Simulation summary

At the HSE06+D3 level, BiAsTeSe2 (space group #160) shows a cell volume V (hexagonal axes) of 385.5 Å³ and a number of atoms in the cell of 15. At the r2SCAN+U level, DyNiO3 (space group #14) shows a unit cell volume of 211.0 Å³, a number of atoms in the cell of 20 and a volume per atom of 10.55 Å³. According to DFT-PBEsol, TiTaW2C4 (space group #166) has a volume of the conventional unit cell (hexagonal axes) of 248.9 Å³ and a number of atoms in the cell of 24. According to r2SCAN+rVV10, HfTiV2Ge2 (space group #107) has a volume of the unit cell (12 atoms) of 187.5 Å³. At the DFT-r2SCAN level, TiWSn2 (space group C2/m) shows a unit cell volume (96 atoms) of 2027 Å³. According to WC, MgZnSe2 (space group #31) has a unit cell volume of 198.5 Å³, a number of formula units Z of 2 and a volume per atom of 24.81 Å³. At the PET-OMat-S (machine-learned potential) level, CeNiGe (space group #194) shows a unit cell volume of 116.1 Å³, a number of formula units Z of 2 and a volume per atom of 19.36 Å³. At the MACE-MPA-0+D3(BJ) (machine-learned potential) level, BaSrHfTiO6 (space group P4/mmm) shows a unit cell volume of 267.0 Å³ and a number of atoms in the cell of 20. According to DFT-r2SCAN, corundum-type gallia has a conventional cell volume (hexagonal axes) of 291.5 Å³ and a number of formula units Z of 6. At the DFT (LDA) level, Ga4NP2As (space group #25) shows a cell volume (8 atoms) of 142.4 Å³. At the DFT (LDA) level, tetragonal scheelite bismuth orthovanadate (space group #88) shows a unit cell volume of 294.8 Å³, a number of atoms in the cell of 24 and a volume per atom of 12.28 Å³. According to r2SCAN+U+rVV10, CsHg2TiI8 (space group P-1) has a unit cell volume (12 atoms) of 509.4 Å³.